According to PET-OMat-S (machine-learned potential), rhombohedral FeBiO3 has a wavenumber of the lowest-lying optical phonon at the Brillouin zone centre (negative if imaginary) of 85.78 cm-1.